First-principles data

With r²SCAN, we obtain for W replacing Hf paired with C replacing O in m-hafnia (remark: C_O–W_Hf(+5) has rearranged away from the named sites; C_O–W_Hf can rearrange into a lower defect) a metastable (6+/5+) level relative to the valence band maximum of 0.74 eV.